Pr4O4(PO4)Cl (space group Pmn21); r²SCAN; static relative permittivity: 17.3
Ba3MgO9Sb2 (space group P63/mmc, no. 194); PBE0; static relative permittivity: 18.8; vs experiment: static permittivity = 21.5 (ceramic, at 5.1 GHz)
O5WZr (space group P4/n, no. 85); r2SCAN+U; static relative permittivity: 17.5
Au2O16S4Sr (space group C2/c, no. 15); r²SCAN; static relative permittivity: 5.6
α-F6Li3V; r2SCAN+U and HSE06; static relative permittivity: 7.5
AlCsS2 (space group C2/c, no. 15), uniaxial strain ∥ [010]: +2.4%, transverse dimensions constant; r²SCAN; static relative permittivity: 7.4
Ag2Cr2AsS6 (space group C2/m); r2SCAN and PBEsol+U; static relative permittivity: 16.9
Ca4TeSe3 (space group R-3m); GGA-PBEsol; static relative permittivity: 12.3